compound, space group, case, method, remark, formation energy [eV per atom]
Fr3LaSb2O6, P-3m1, -, r²SCAN, -, -2.07
AlNi5, P-62m, -, r²SCAN, -, -0.23
ZrHfB, P2_1/m, "P21/m ordering, 54% unlike pairs", vdW-DF3-opt1, doubtful: it includes the strain energy of another functional's geometry, -0.49
ScZr2Ni2, C2/m, -, r²SCAN, -, -0.36
Y3Rh2Cd3, P-62m, -, r²SCAN, -, -0.61
Cs2Rb3TlBr6, C2/m, -, r²SCAN+rVV10, -, -1.81
In2Au3Mg, P-3m1, -, DFT-LDA, doubtful: it includes the strain energy of another functional's geometry, -0.31
Fe2Dy2Si2C, C2/m, -, r²SCAN, -, -0.64
NiRh2, C2/m, -, optPBE-vdW, doubtful: it includes the strain energy of another functional's geometry, 0.05
ordered Na0.75Li0.25Cl, Imm2, -, GGA-PBEsol, -, -1.80
LuIrO4, Cmc21, -, r²SCAN, -, -1.95
Pt7W, I4/mmm, -, SCAN, doubtful: it includes the strain energy of another functional's geometry, -0.17